Simulation summary

SevenNet-l3i5 (machine-learned potential) run on Mn-Fe-In-Ga compound MnFeInGa (Pmmm, orthorhombic), biaxially strained by -3% in the (010) plane (remark: doubtful: it relaxed to a cell whose proportions differ from the given one's by over 8%) finished: E_strained − E_unstrained = 8.745 meV atom⁻¹, average in-plane stress (tensile positive) = -3.485 GPa
rVV10 run on tin ditelluride (SnTe2) (P-3m1, trigonal) finished: mean density of states in a window of roughly ±0.2 eV centred on E_F = 0.651 states/eV per atom
phonons alone in r²SCAN, at 300 K run on Tb-Ga compound TbGa3 (P63/mmc, hexagonal) finished: r2SCAN electron mean free path at 300 K = 10.5 nm
DD-RSH-CAM run on zinc-blende gallium monoarsenide (F-43m, cubic), Sr_Ga defect finished: zero-phonon line energy E_ZPL for capture of an electron by the defect with charge 0 = 0.97 eV, relaxation energy for electron capture in charge state 0 = 0.41 eV, mean energy of the phonons coupled to electron capture by a center of charge 0 = 17 meV, Huang–Rhys factor (lower bound) for electron capture in the 0 charge state = 23.8, classical electron capture barrier ΔE_b (initial charge 0) = 0.19 eV, emission maximum assuming radiative electron capture by a center of charge 0 = 0.56 eV
DFT (r2SCAN) run on Fe5Ga (C2/m) finished: worst-axis ρ_0λ = 11.1 ×10⁻¹⁶ Ω m², spin polarization of the current = 63 %
DFT (r2SCAN) run on Y3BiO7 (yttrium bismuth oxide) (Cmcm, orthorhombic) finished: rigidity modulus = 83 GPa, Young's modulus of elasticity = 212 GPa
HSE06 + SOC run on SrPdP2O7 (Imma, orthorhombic), p-type transport finished: absolute Seebeck coefficient S(T = 900 K) at doping level N = 1e+18 cm⁻³ = 713 μV/K, absolute Seebeck coefficient S(T = 900 K) at doping level N = 1e+19 cm⁻³ = 514 μV/K, absolute Seebeck coefficient S(T = 900 K) at doping level N = 1e+20 cm⁻³ = 315 μV/K, absolute Seebeck coefficient S(T = 900 K) at doping level N = 1e+21 cm⁻³ = 102 μV/K
DFT (r2SCAN) run on Ru3Si2B2 (Cmmm, orthorhombic) finished: density = 8.328 g/cc, average nearest-neighbor distance = 2.222 Å, lattice parameter along the a axis = 2.986 Å, lattice constant b = 17.85 Å, unit-cell parameter c = 2.851 Å, average of the 14 shortest interatomic distances from the Si site = 2.674 Å